First-principles data

Crystal & Space group & Functional & Constant-volume heat capacity at 50 K [J/(mol K)] & Constant-volume heat capacity at 100 K [J/(mol K)] & Constant-volume heat capacity at 200 K [J/(mol K)] & Constant-volume heat capacity at 298 K [J/(mol K)] & Constant-volume heat capacity at 600 K [J/(mol K)] & Constant-volume heat capacity at 1000 K [J/(mol K)] \\
\hline
infinite-layer SrCuO$_2$ & - & r²SCAN & 13.2 & 41.6 & 73.2 & 85.6 & 96.0 & 98.4 \\
SrPdAsO$_6$ & P312 & r²SCAN & 27.0 & 68.4 & 130.5 & 168.3 & 207.0 & 217.8 \\
Sr2GaSbO6 & I4/m & r²SCAN & 34 & 93 & 165 & 200 & 234 & 244 \\
La$_2$Be$_2$GeO$_7$ & P$\bar{4}$2$_1$m & r²SCAN & 28 & 82 & 163 & 212 & 270 & 288 \\